DFT results

DFT-HSE06 gives KTl₃U₂S₆ (space group C2/m) a calculated band gap of 1.9 eV. DFT-r2SCAN predicts that Cd₂OS (space group P3m1) (at p = 0.5 GPa) has a calculated band gap of 0.0 eV. DFT-HSE06 predicts that K₃AgMn₂Br₉ (space group P3̄m1) has a calculated band gap of 0.0 eV. DFT-HSE06 predicts that a random alloy of ZnSe0.964O0.036 (space group F-43m) has a calculated band gap of 2.2 eV. DFT-r2SCAN gives Ca₂Al₅F₁₉ (space group P2₁/m) a calculated band gap of 7.9 eV. HISS predicts that Ti₂MnPt₂CoAl₂ (space group P4̄m2) has a calculated band gap of 0.0 eV. r²SCAN+D3(BJ) predicts that Zr₂C (space group P3̄1m) has a calculated band gap of 0.0 eV. DFT-HSE06 predicts that C₂₂H₃₀N₁₂NiO₈ (space group P1̄) has a calculated band gap of 4.1 eV. r²SCANh gives Cs₂RbHf₃Ge₃SbO₁₆ (space group Cm) a calculated band gap of 5.2 eV. HSE06+D3(BJ) predicts that ordered SnS₁.₂Te₀.₈ (space group P3m1) ((0001)-plane biaxial strain: +1.6%, cell clamped out of plane) has a calculated band gap of 0.0 eV. r²SCAN+D4 gives zinc-blende MgS a calculated band gap of 4.1 eV. DFT-r2SCAN gives BaSr₂Au₂ (space group P2₁/m) a calculated band gap of 0.0 eV. DFT-HSE06 predicts that Cs₄RbF₆ (space group R3̄c) has a calculated band gap of 0.3 eV. DFT-r2SCAN predicts that LaTa₂Fe₉ (space group R3̄m) has a calculated band gap of 0.0 eV. DFT-r2SCAN gives Ti₃SiN (space group Cmcm) a calculated band gap of 0.0 eV. HSEsol gives CaY₂O₄ (space group Fd3̄m) a calculated band gap of 5.8 eV. HSE03 gives a sheet of InSb2Se (two layers, parallel, Sb over Se) a calculated band gap of 0.0 eV. DFT-PBEsol predicts that VSCl (space group C2/m) has a calculated band gap of 0.0 eV. DFT-PBEsol predicts that InAl₂ (space group P3̄m1) (biaxial ε∥ = -1%, (0001) plane) has a calculated band gap of 0.0 eV. DFT-r2SCAN gives TiNi₄PtAl₂ (space group I4/mmm) a calculated band gap of 0.0 eV. DFT-HSE06 gives kingite (Al₃(PO₄)₂F₃·7H₂O) a calculated band gap of 7.3 eV. DFT-HSE06 gives AlCrIrO6 (space group P42nm) a calculated band gap of 0.7 eV. DFT-HSE06 gives BaMg₂(PO₄)₂ (space group P3̄) a calculated band gap of 6.6 eV. As measured, PdSe (P42/m) has a band gap of 0.2 eV (thermal gap). r²SCANh gives PdSe (space group P4₂/m) a calculated band gap of 0.3 eV.